First-principles data

At the r2SCAN+rVV10 level, C6H12Cl6N8O2P6 in P-1 shows a linear pressure coefficient of Eg of 8.4 meV/GPa, a calculated V(dE_g/dV) of -0.11 eV, a calculated hydrostatic deformation potential of the lowest direct gap (dE/d ln V) of -0.23 eV and a modulus of hydrostatic compression of 13.0 GPa. At the r²SCAN level, Cs2RhF6 in I4/mmm shows a linear pressure coefficient of Eg of -32.1 meV/GPa, a calculated V(dE_g/dV) of 0.57 eV, a calculated hydrostatic deformation potential of the lowest direct gap (dE/d ln V) of 0.41 eV, a volume scaling exponent of the magnetic moment of 0.01 and a modulus of hydrostatic compression of 17.7 GPa. At the r²SCAN level, trigonal GeLaO6Sb in P312 shows a linear pressure coefficient of Eg of 44.1 meV/GPa, a calculated V(dE_g/dV) of -6.58 eV, a calculated hydrostatic deformation potential of the lowest direct gap (dE/d ln V) of -6.39 eV and a modulus of hydrostatic compression of 149 GPa. According to r²SCAN, orthorhombic O3Sr in Aea2 has a linear pressure coefficient of Eg of 9.6 meV/GPa, a calculated V(dE_g/dV) of -0.59 eV, a calculated hydrostatic deformation potential of the lowest direct gap (dE/d ln V) of -0.59 eV and a modulus of hydrostatic compression of 61.5 GPa. According to r²SCAN, WFeGe in F-43m has a linear pressure coefficient of Eg of -1.4 meV/GPa, a calculated V(dE_g/dV) of 0.33 eV, a calculated hydrostatic deformation potential of the lowest direct gap (dE/d ln V) of -1.56 eV and a modulus of hydrostatic compression of 235 GPa. According to r²SCAN, cubic Ca4O19Ta6 in I23 has a linear pressure coefficient of Eg of 7.3 meV/GPa, a calculated V(dE_g/dV) of -0.75 eV, a calculated hydrostatic deformation potential of the lowest direct gap (dE/d ln V) of -0.75 eV and a modulus of hydrostatic compression of 103 GPa. At the r2SCAN+rVV10 level, orthorhombic InLa3Te6 in Cmc2_1 shows a linear pressure coefficient of Eg of -44.7 meV/GPa, a calculated V(dE_g/dV) of 1.75 eV, a calculated hydrostatic deformation potential of the lowest direct gap (dE/d ln V) of 1.61 eV and a modulus of hydrostatic compression of 39.0 GPa. At the r2SCAN+U level, triclinic Ca(VO)2(PO4)2·4H2O in P1 shows a linear pressure coefficient of Eg of 11.3 meV/GPa, a calculated V(dE_g/dV) of -0.90 eV, a calculated hydrostatic deformation potential of the lowest direct gap (dE/d ln V) of -0.85 eV, a volume scaling exponent of the magnetic moment of 0.15 and a modulus of hydrostatic compression of 79.6 GPa. According to r²SCAN, monoclinic C4Na2O8Sn in C2/c has a linear pressure coefficient of Eg of -46.6 meV/GPa, a calculated V(dE_g/dV) of 1.18 eV, a calculated hydrostatic deformation potential of the lowest direct gap (dE/d ln V) of 1.45 eV and a modulus of hydrostatic compression of 25.4 GPa. According to r2SCAN+U, γII-FeLi2O4Si has a linear pressure coefficient of Eg of 33.8 meV/GPa, a calculated V(dE_g/dV) of -2.70 eV, a calculated hydrostatic deformation potential of the lowest direct gap (dE/d ln V) of -2.70 eV, a volume scaling exponent of the magnetic moment of 0.06 and a modulus of hydrostatic compression of 79.7 GPa. According to r²SCAN, trigonal CaO8P2Sn in P-3 has a linear pressure coefficient of Eg of 79.8 meV/GPa, a calculated V(dE_g/dV) of -4.77 eV, a calculated hydrostatic deformation potential of the lowest direct gap (dE/d ln V) of -3.83 eV and a modulus of hydrostatic compression of 59.7 GPa. At the r²SCAN level, cubic CuMg31O32 in Pm-3m shows a linear pressure coefficient of Eg of -2.9 meV/GPa, a calculated V(dE_g/dV) of 0.48 eV and a modulus of hydrostatic compression of 167 GPa. According to r2SCAN+U, orthorhombic CrMnO4 in Cmcm has a linear pressure coefficient of Eg of -102 meV/GPa, a calculated V(dE_g/dV) of 5.81 eV, a calculated hydrostatic deformation potential of the lowest direct gap (dE/d ln V) of 5.81 eV, a volume scaling exponent of the magnetic moment of -0.15 and a modulus of hydrostatic compression of 57.2 GPa. According to r2SCAN+rVV10, monoclinic C7H6HgI2N2 in P2_1/c has a linear pressure coefficient of Eg of 81.2 meV/GPa, a calculated V(dE_g/dV) of -0.97 eV, a calculated hydrostatic deformation potential of the lowest direct gap (dE/d ln V) of -2.73 eV and a modulus of hydrostatic compression of 12.0 GPa. According to r²SCAN, trigonal F6GaInSr in P312 has a linear pressure coefficient of Eg of -284 meV/GPa, a calculated V(dE_g/dV) of 5.99 eV, a calculated hydrostatic deformation potential of the lowest direct gap (dE/d ln V) of 5.68 eV and a modulus of hydrostatic compression of 21.1 GPa. According to r2SCAN+rVV10, YPSe3S in P-1 has a linear pressure coefficient of Eg of -108 meV/GPa, a calculated V(dE_g/dV) of 2.20 eV, a calculated hydrostatic deformation potential of the lowest direct gap (dE/d ln V) of 2.40 eV and a modulus of hydrostatic compression of 20.4 GPa. At the r²SCAN level, orthorhombic InMg2N4P in Pmn2_1 shows a linear pressure coefficient of Eg of 42.2 meV/GPa, a calculated V(dE_g/dV) of -6.62 eV, a calculated hydrostatic deformation potential of the lowest direct gap (dE/d ln V) of -6.62 eV and a modulus of hydrostatic compression of 157 GPa. At the r²SCAN level, tetragonal FLa2NTe in I-4m2 shows a linear pressure coefficient of Eg of -24.8 meV/GPa, a calculated V(dE_g/dV) of 1.65 eV, a calculated hydrostatic deformation potential of the lowest direct gap (dE/d ln V) of 0.34 eV and a modulus of hydrostatic compression of 66.6 GPa. At the r²SCAN level, Ca3Sn2O7 in Cmcm shows a linear pressure coefficient of Eg of 61.5 meV/GPa, a calculated V(dE_g/dV) of -8.99 eV, a calculated hydrostatic deformation potential of the lowest direct gap (dE/d ln V) of -9.00 eV and a modulus of hydrostatic compression of 146 GPa. At the r2SCAN+rVV10 level, monoclinic C6H14AgClN2O4 in P2_1/m shows a linear pressure coefficient of Eg of 6.2 meV/GPa, a calculated V(dE_g/dV) of -0.10 eV, a calculated hydrostatic deformation potential of the lowest direct gap (dE/d ln V) of -0.67 eV and a modulus of hydrostatic compression of 16.0 GPa. According to r²SCAN, rhombohedral Ga2P2Sr in R-3m has a linear pressure coefficient of Eg of -53.0 meV/GPa, a calculated V(dE_g/dV) of 3.53 eV, a calculated hydrostatic deformation potential of the lowest direct gap (dE/d ln V) of -4.95 eV and a modulus of hydrostatic compression of 66.7 GPa. At the r²SCAN level, orthorhombic B4ErW in Pbam (remark: 4f levels left out) shows a linear pressure coefficient of Eg of -6.0 meV/GPa, a calculated V(dE_g/dV) of 1.42 eV, a calculated hydrostatic deformation potential of the lowest direct gap (dE/d ln V) of 0.73 eV and a modulus of hydrostatic compression of 235 GPa. According to r²SCAN, tetragonal As2SrZn2 in I4/mmm has a linear pressure coefficient of Eg of -37.2 meV/GPa, a calculated V(dE_g/dV) of 2.11 eV, a calculated hydrostatic deformation potential of the lowest direct gap (dE/d ln V) of 0.16 eV and a modulus of hydrostatic compression of 56.5 GPa. According to r²SCAN, NaAlP2O7 in P21/c has a linear pressure coefficient of Eg of 60.5 meV/GPa, a calculated V(dE_g/dV) of -5.82 eV, a calculated hydrostatic deformation potential of the lowest direct gap (dE/d ln V) of -5.82 eV and a modulus of hydrostatic compression of 96.2 GPa. At the r2SCAN+rVV10 level, orthorhombic HgTe2Zn in Pmc2_1 shows a linear pressure coefficient of Eg of 71.9 meV/GPa, a calculated V(dE_g/dV) of -3.38 eV, a calculated hydrostatic deformation potential of the lowest direct gap (dE/d ln V) of -3.38 eV and a modulus of hydrostatic compression of 47.1 GPa. According to r2SCAN+rVV10, triclinic AuBaS6 in P-1 has a linear pressure coefficient of Eg of -45.3 meV/GPa, a calculated V(dE_g/dV) of 1.10 eV, a calculated hydrostatic deformation potential of the lowest direct gap (dE/d ln V) of 0.43 eV, a volume scaling exponent of the magnetic moment of 0.82 and a modulus of hydrostatic compression of 24.3 GPa. According to r²SCAN, RbRuF6 in R-3m has a linear pressure coefficient of Eg of -11.8 meV/GPa, a calculated V(dE_g/dV) of 0.23 eV, a calculated hydrostatic deformation potential of the lowest direct gap (dE/d ln V) of 0.23 eV, a volume scaling exponent of the magnetic moment of 0.02 and a modulus of hydrostatic compression of 19.2 GPa. At the r2SCAN+rVV10 level, triclinic C17H23NO4 in P1 shows a linear pressure coefficient of Eg of -72.4 meV/GPa, a calculated V(dE_g/dV) of 1.05 eV, a calculated hydrostatic deformation potential of the lowest direct gap (dE/d ln V) of 1.08 eV and a modulus of hydrostatic compression of 14.5 GPa. According to r²SCAN, triclinic O7PtRb4Si2 in P-1 has a linear pressure coefficient of Eg of 20.8 meV/GPa, a calculated V(dE_g/dV) of -0.73 eV, a calculated hydrostatic deformation potential of the lowest direct gap (dE/d ln V) of -0.82 eV and a modulus of hydrostatic compression of 35.3 GPa. According to r2SCAN+rVV10, C5H4N2O5Sr in P21/c has a linear pressure coefficient of Eg of -55.6 meV/GPa, a calculated V(dE_g/dV) of 2.61 eV, a calculated hydrostatic deformation potential of the lowest direct gap (dE/d ln V) of 2.75 eV and a modulus of hydrostatic compression of 47.0 GPa. According to r2SCAN+U, tetragonal AsCrO6Zn in P4_2nm has a linear pressure coefficient of Eg of 12.0 meV/GPa, a calculated V(dE_g/dV) of -2.62 eV, a calculated hydrostatic deformation potential of the lowest direct gap (dE/d ln V) of -4.41 eV, a volume scaling exponent of the magnetic moment of 2.29 and a modulus of hydrostatic compression of 218 GPa. At the r2SCAN+rVV10 level, rhombohedral perovskite Cl3CsGe shows a linear pressure coefficient of Eg of -491 meV/GPa, a calculated V(dE_g/dV) of 7.35 eV, a calculated hydrostatic deformation potential of the lowest direct gap (dE/d ln V) of 7.35 eV and a modulus of hydrostatic compression of 15.0 GPa.